formula  space group  functional  remark  result
MnCoGe  P-62m  r2SCAN  doubtful: it relaxed to a cell whose proportions differ from the given one's by over 8%  unit cell volume (Z = 3) 118.2 Å³; volume per atom 13.14 Å³
PbHfO4  Cmmm  r2SCAN+rVV10  -  unit cell volume (Z = 2) 158.4 Å³; volume per atom 13.20 Å³
IrPS  Pmn2_1  r2SCAN  -  unit cell volume (6 atoms) 94.03 Å³
Mn16Rh15GaSi16  Cm  PBEsol  -  unit cell volume 1262 Å³; number of atoms in the cell 96
RbGe3P3  Pmc2_1  r2SCAN+rVV10  -  unit cell volume (Z = 2) 368.6 Å³
Sn2Sb2O7  C2/m  SevenNet-0 (machine-learned potential)  -  unit cell volume 301.5 Å³; number of atoms in the cell 22; volume per atom 13.71 Å³
LiH2I  P2_1/m  r2SCAN+D3(BJ)  -  unit cell volume (Z = 2) 151.1 Å³; volume per atom 18.89 Å³
Hg2PtCu3  P-3m1  PBEsol  -  unit cell volume 88.41 Å³; number of atoms in the cell 6; volume per atom 14.73 Å³
SrInAlTe4  P4/nbm  PBEsol  -  unit cell volume 474.1 Å³; number of atoms in the cell 14
Cd2AsCl2  P21/c  r2SCAN+rVV10  -  unit cell volume 509.6 Å³; number of formula units Z 4
Rb3MoBr6  P2_1/c  r2SCAN+U+rVV10  -  unit cell volume (20 atoms) 714.4 Å³
YGaO3  R3c  LDA  -  unit cell volume (hexagonal axes) 332.3 Å³; number of atoms in the cell 30